Computed values

formula & symmetry & theory & remark & result \\
\hline
MoWTi₂S₈ & Pmm2 & r2SCAN+rVV10 & - & volume of the unit cell 224.2 Å³; number of atoms in the cell 12 \\
ordered GaP₀.₅Sb₀.₅ & I4̄2d & LDA & - & unit cell volume 373.0 Å³; number of atoms in the cell 16; volume per atom 23.32 Å³ \\
MnSbSe2Br & Pnma & PBEsol & not the ground state & unit cell volume 485.6 Å³; number of atoms in the cell 20; volume per atom 24.28 Å³ \\
Au₃K₃I₈ & C2/c & r2SCAN+rVV10 & - & unit cell volume (56 atoms) 2087 Å³ \\
CdK₂FCl₃ & Immm & LDA & - & unit cell volume 334.1 Å³; number of atoms in the cell 14 \\
InPb2Sn2 & I4/mmm & LDA & - & unit cell volume 269.9 Å³; number of atoms in the cell 10 \\
RhCo & P6₃/mmc & PBEsol & - & unit cell volume (Z = 2) 48.88 Å³ \\
ferroelectric lithium niobate & R3c & MACE-MPA-0 (machine-learned potential) & - & volume of the conventional unit cell (hexagonal axes, 30 atoms) 335.4 Å³ \\
Ru3Pt & Pmma & r2SCAN & - & unit cell volume (8 atoms) 111.5 Å³ \\
Ta8Si3C & P422 & PBEsol & - & unit cell volume (Z = 1) 180.7 Å³; volume per atom 15.06 Å³ \\
Ag₃La₃Sb₄ & I4̄3d & PBEsol & - & unit cell volume (40 atoms) 1022 Å³ \\
Sn₃Pt₂ & P6₃/mmc & r2SCAN+rVV10 & - & conventional cell volume 213.2 Å³; number of formula units Z 2 \\
HfIn₂MgO₆ & R3̄ & HSE06 & - & unit-cell volume (hexagonal axes, Z = 3) 371.1 Å³ \\
SnBeLi₂ & F4̄3m & r2SCAN & - & unit-cell volume (16 atoms) 235.9 Å³ \\
Ga₃Al₃Ni₄V₂ & I4/mmm & BEEF-vdW & - & unit-cell volume 310.9 Å³; number of formula units Z 2 \\
CuCsSe & Cmcm & PBE0+SOC & - & volume of the conventional unit cell 452.4 Å³; number of atoms in the cell 12 \\
NaLiB2O4 & P21/c & r2SCAN+rVV10 & - & unit cell volume (32 atoms) 306.2 Å³; volume per atom 9.570 Å³ \\
WTa₂HfC₄ & Cm & vdW-DF-cx & - & cell volume 177.9 Å³; number of formula units Z 2 \\
BiNbZr₆ & Amm2 & PET-OMat-S (machine-learned potential) & - & cell volume (16 atoms) 361.8 Å³ \\
bismuth oxyiodide & C2/m & HSE06+D3(BJ) & - & cell volume V (Z = 4) 298.8 Å³ \\
eta-Ru₂Zr₄N & - & PBEsol & - & unit cell volume 1844 Å³; number of atoms in the cell 112; volume per atom 16.46 Å³ \\
AuRhZr & I4mm & r2SCAN & - & volume of the unit cell 105.6 Å³; number of atoms in the cell 6 \\
ZrOTe & P4̄m2 & PET-MAD-S 1.6 (machine-learned potential) & - & unit-cell volume 147.0 Å³; number of atoms in the cell 6 \\
Al₄AgMg & C2/m & WC & - & unit cell volume 206.0 Å³; number of formula units Z 2; volume per atom 17.17 Å³ \\